Calculated properties

Crystal  Symmetry  Functional  Result
KInSiSe$_{3}$  P$\bar{1}$  r²SCAN+rVV10  unit cell volume (12 atoms) 348.2 Å³
Hf$_{4}$MoGe$_{3}$  I4/mcm  r2SCAN meta-GGA  cell volume V (Z = 4) 572.1 Å³
Ba$_{2}$BiTaO$_{6}$  R$\bar{3}$  optB88-vdW  unit-cell volume (hexagonal axes, Z = 3) 485.2 Å³; volume per atom 16.17 Å³
AlSiP  P3m1  r2SCAN meta-GGA  volume of the unit cell 123.2 Å³; number of atoms in the cell 6